Calculated properties

Formula & Space group & Method & Undoped electrical conductivity over relaxation time at 600 K [×10¹⁸ per Ω m s] & Undoped electrical conductivity over relaxation time at 900 K [×10¹⁸ per Ω m s] \\
\hline
silicon monotelluride & Cmc2$_{1}$, No. 36 & HSE06 with spin–orbit coupling & 0.0015 & 0.051 \\